According to SCAN+rVV10, NbTe2 [Fmm2] has a volume of the unit cell of 324.2 Å³ and a number of formula units Z of 4.
According to DFT (PBEsol), ordered LiAlS0.5Se1.5 [C2] has a unit-cell volume of 352.6 Å³ and a number of atoms in the cell of 16.
According to r2SCAN+U, Li2MnCO7P [P-1] has a cell volume V of 261.1 Å³ and a number of formula units Z of 2.
At the DFT (LDA) level, Ti2SSeTe2 [P3m1] shows a unit cell volume of 134.1 Å³, a number of formula units Z of 1 and a volume per atom of 22.35 Å³.
According to PET-MAD-S 1.6+D3(BJ) (machine-learned potential), AuBaSbTe3 [P2_1/m] has a unit cell volume (12 atoms) of 395.5 Å³.
At the DFT (r2SCAN) level, CaCuAs [P63/mmc] shows a unit cell volume of 118.7 Å³, a number of atoms in the cell of 6 and a volume per atom of 19.79 Å³.
At the r2SCAN+rVV10 level, Ru2SrAs2 [I4/mmm] shows a conventional cell volume (Z = 2) of 195.7 Å³.
According to DFT (r2SCAN), calcite-type GaBO3 [R-3c] has a unit cell volume (hexagonal axes, Z = 6) of 257.7 Å³.
According to DFT (r2SCAN), ThOTe [P4/nmm] has a volume of the conventional unit cell (6 atoms) of 146.4 Å³.
At the SevenNet-0 (machine-learned potential) level, TlCs2H3F6 [C2/m] shows a cell volume V (Z = 2) of 550.8 Å³.
At the DFT (r2SCAN) level, SnCoAu2 [P4/mmm] (remark: doubtful: it relaxed to a cell whose proportions differ from the given one's by over 8%) shows a volume of the conventional unit cell (4 atoms) of 71.60 Å³ and a volume per atom of 17.90 Å³.
According to DFT (r2SCAN), MnLi2H4 [Fd-3m] has a unit cell volume of 490.0 Å³ and a number of atoms in the cell of 56.